First-principles data

Li3CaCuTe3(112) surface in I-4m2 by r²SCAN+rVV10 → surface formation energy 0.5 J/m2
BaAt2 in P-62m by r²SCAN+rVV10 → volume per atom 45 Å³ per atom
Mg2Rh in C2/c by DFT-r2SCAN → mean density of states in a window of roughly ±0.2 eV centred on E_F 0.431 states/eV per atom, intraband plasma frequency ω_p (isotropic average) 4.626 eV, bulk resistivity × MFP, directional mean 13.73 10⁻¹⁶ Ω m²
CaIn2P2 in R-3m by r²SCAN + spin-orbit coupling (remark: The undoped crystal's own electrons and holes change the coefficient by 10 μV/K or more up to 10¹⁸ per cm³ at 900 K, and the second set's often at heavier doping and lower temperature too. Those values hang on the gap, and on giving electrons and holes the same relaxation time. r2SCAN usually makes a gap too narrow. HSE06 gives these bands a gap of 1.12 eV) → intrinsic a-axis thermopower at 600 K -337 μV K⁻¹, intrinsic a-axis thermopower at 900 K -257 μV K⁻¹, intrinsic Seebeck coefficient along the c axis at 600 K 301 μV K⁻¹, intrinsic Seebeck coefficient along the c axis at 900 K 251 μV K⁻¹
Dy3GaO6 in Cmc21 by DFT-r2SCAN → E_form -3.5 eV per atom
Mn2FeC in P21/c by DFT-r2SCAN → EFG V_zz (Fe) -5.47 ×10²¹ V/m², asymmetry parameter of the electric field gradient at Fe 0.31, EFG V_zz (C) -1.13 ×10²¹ V/m², asymmetry parameter of the electric field gradient at C 0.96
Mn2Pt5In in Pbam by DFT-r2SCAN → volume per atom 16 Å³ per atom
Ti2V3C4 in C2/m, (001) surface, ending in Ti over C by DFT-r2SCAN → surface formation energy 2.4 J/m2